DFT results

With PBEsol + SOC, we obtain for tetragonal ZrPd2Pt5 [I4/mmm, tetragonal] a phonon cutoff energy of 27 meV. With r2SCAN, we obtain for AlB2-type TiB2 [P6/mmm] a phonon cutoff energy of 110 meV. With PBEsol on HSE06 bands + SOC, we obtain for p-type conduction in chalcopyrite ZnSiAs2 a phonon cutoff energy of 51 meV. Calculations on n-type carriers in trigonal InSiTe3 [P-31m, trigonal] with PBEsol on HSE06 bands + SOC yield a phonon cutoff energy of 60 meV. Calculations on L12 VIr3 with PBEsol + SOC yield a phonon cutoff energy of 35 meV. With r2SCAN, we obtain for orthorhombic ZrGe2 [Cmcm, orthorhombic] a phonon cutoff energy of 32 meV. Calculations on p-type conduction in ferroelectric orthorhombic ZrO2 with PBEsol on HSE06 bands + SOC yield a phonon cutoff energy of 99 meV. With r2SCAN, we obtain for orthorhombic Ti3CuO [Cmcm, orthorhombic] a phonon cutoff energy of 65 meV. Calculations on n-type carriers in zircon (ZrSiO4) with PBEsol on HSE06 bands yield a phonon cutoff energy of 137 meV. Calculations on hexagonal Re3N [P-6m2, hexagonal] with PBEsol + SOC yield a phonon cutoff energy of 76 meV. With r2SCAN, we obtain for tetragonal Pd2CuZn3 [P4/mmm, tetragonal] a phonon cutoff energy of 28 meV. With r2SCAN, we obtain for hexagonal YbIn2 [P6_3/mmc, hexagonal] a phonon cutoff energy of 20 meV. With r2SCAN, we obtain for tetragonal CaCoIrSi2 [I-4m2, tetragonal] a phonon cutoff energy of 56 meV. Calculations on p-type conduction in monoclinic SO3 [P2_1/c, monoclinic] with PBEsol on HSE06 bands (remark: At their thermal speed the carriers would travel less than 0.5 nm between collisions, so transport in bands, which the calculation assumes, doesn't hold) yield a phonon cutoff energy of 188 meV. Calculations on Pt2Si [I4/mmm] with PBEsol + SOC yield a phonon cutoff energy of 54 meV. Calculations on cubic Ti3TaN4 [Pm-3m, cubic] with r2SCAN yield a phonon cutoff energy of 81 meV. With r2SCAN, we obtain for LaCuSn [P63/mmc] a phonon cutoff energy of 24 meV. Calculations on β-MoGe2 [I4/mmm] with r2SCAN yield a phonon cutoff energy of 36 meV. Calculations on Dy3Cu4Ge4 [Immm] with r2SCAN yield a phonon cutoff energy of 30 meV. With PBEsol on HSE06 bands + SOC, we obtain for n-type carriers in zinc blende CdTe [F-43m, cubic] a phonon cutoff energy of 20 meV. Calculations on tetragonal Co2Pd2AsP [P4mm, tetragonal] with r2SCAN yield a phonon cutoff energy of 54 meV. Calculations on n-type carriers in rutile SnO2 [P4_2/mnm, tetragonal] with PBEsol on HSE06 bands yield a phonon cutoff energy of 92 meV. With PBEsol on HSE06 bands + SOC, we obtain for n-type carriers in chalcopyrite CuBSe2 a phonon cutoff energy of 76 meV. Calculations on antiperovskite La3InN [Pm-3m] with r2SCAN yield a phonon cutoff energy of 44 meV.